{"compound": "ZnBi2B2O7", "space_group": "Pba2", "method": "vdW-DF-cx", "G_iso [GPa]": 46.1, "polycrystalline Young's modulus E [GPa]": 120, "orientation-averaged Poisson's ratio": 0.307, "stiffness matrix element C11 [GPa]": 171, "stiffness matrix element C12 [GPa]": 70.7, "stiffness matrix element C13 [GPa]": 70.8}
{"compound": "hexagonal CrH", "method": "r2SCAN", "G_iso [GPa]": 98.7, "polycrystalline Young's modulus E [GPa]": 212, "orientation-averaged Poisson's ratio": 0.0757, "stiffness matrix element C12 [GPa]": 4.1, "stiffness matrix element C13 [GPa]": 33.8, "stiffness matrix element C33 [GPa]": 196}
{"compound": "α-PbAlO4B", "method": "vdW-DF-cx", "G_iso [GPa]": 50.7, "polycrystalline Young's modulus E [GPa]": 127, "orientation-averaged Poisson's ratio": 0.254, "stiffness matrix element C11 [GPa]": 87.9, "stiffness matrix element C12 [GPa]": 36.4, "stiffness matrix element C13 [GPa]": 89.3}
{"compound": "helvite (Mn4Be3Si3O12S)", "method": "revPBE", "G_iso [GPa]": 44.7, "polycrystalline Young's modulus E [GPa]": 117, "orientation-averaged Poisson's ratio": 0.313, "stiffness matrix element C11 [GPa]": 153, "stiffness matrix element C12 [GPa]": 80.8, "stiffness matrix element C13 [GPa]": 80.8}
{"compound": "orthorhombic KCN", "space_group": "Pmmn", "method": "vdW-DF-cx", "G_iso [GPa]": 5.64, "polycrystalline Young's modulus E [GPa]": 15.1, "orientation-averaged Poisson's ratio": 0.337}